Simulation summary

- MnGeTeO6 [#149], calculated at 300 K: r2SCAN+U lattice thermal conductivity along the a axis 13 W/(m K), phonon thermal conductivity along b 13 W/(m K), lattice thermal conductivity along the c axis 5.9 W/(m K)